First-principles data

formula  symmetry  case  theory  remark  result  measured
Zn3Al  C2/m  -1% biaxial strain in the (010) plane  HSE06  -  minimum optical phonon frequency ω_min at the Γ point (imaginary modes negative) 78.73 1/cm  -
InGaSbAs  Pmc21  -  PBEsol  metallic, and in good metals electrons carry most of the heat; the lattice part leaves out scattering by electrons, so may be too high  minimum optical phonon frequency ω_min at the Γ point (imaginary modes negative) 30.42 1/cm; average lattice thermal conductivity at room temperature 9.703 W/(m K); κl,avg (300 K, no isotope scattering) 9.757 W/(m K)  -
Al6Si5  R-3c  -  PBEsol  -  minimum optical phonon frequency ω_min at the Γ point (imaginary modes negative) 59.62 1/cm  -
MgCO3  P321  -2% uniaxial strain along [0001]  PBEsol  -  minimum optical phonon frequency ω_min at the Γ point (imaginary modes negative) 129.1 1/cm; average lattice thermal conductivity at room temperature 9.807 W/(m K); lattice thermal conductivity perpendicular to the c axis at room temperature 10.27 W/(m K); κL,c(300 K) 8.884 W/(m K); κl,avg (300 K, no isotope scattering) 9.911 W/(m K)  unstrained MgCO3 (magnesite, R-3c): thermal conductivity = 5.83 W/(m K), thermal conductivity = 5.83 W/(m K) (polycrystal, 298 K), thermal conductivity = 5.83 W/(m K) (polycrystal, 298 K, average over crystal orientations)